DFT results

1. Zr2Ti2GeSi (P4mm): PBEsol+DMFT Sommerfeld constant 15.942 mJ/(mol K²)